First-principles data

compound & space group & theory & remark & result \\
\hline
ZrHf2S5Se & Cm, No. 8 & r²SCAN+D3(BJ) & doubtful & electron effective mass m* 0.64 m_0 \\
ZnCo2Nb2 & P4/mbm, No. 127 & r2SCAN & - & reflectance at 450 nm 58 %; reflectance at 550 nm 56 %; reflectance at 633 nm 56 %; reflectance at 650 nm 56 % \\